Simulation summary

| crystal | symmetry | case | method | result | experimental value |
|---|---|---|---|---|---|
| orthorhombic Ca2TaNO3 | Cmcm | - | r²SCAN | formation energy -2.80 eV per atom | - |
| stannite Cu2CdGeTe4 | - | - | r²SCAN+rVV10 | mean linear thermal expansion at 300 K in the full quasi-harmonic approximation by r2SCAN 9.7 10⁻⁶/K; share of the positive part of the expansion at 300 K that modes with a negative Grüneisen parameter cancel, by r2SCAN 15 % | - |
| monoclinic Ti4N3 | P2/c | - | r²SCAN | volume 10.8 Å³ per atom | - |
| fluorite CaF2 | - | +0.5% axial strain in the [111] direction | HSE06+BSE | binding energy of the lowest direct exciton 1.325 eV; energy of the lowest bright exciton 8.254 eV; refractive index at 589 nm with excitons 1.570 | unstrained CaF2 (Fm-3m): exciton binding energy 1 eV (single crystal, from exciton peak to conduction band bottom, spectra accuracy about 0.6 eV, X-ray emission/quantum yield spectra), refractive index 1.4338 (polycrystal, at 589 nm, 297 K, hot-pressed, 99.998% dense, spectrometer) |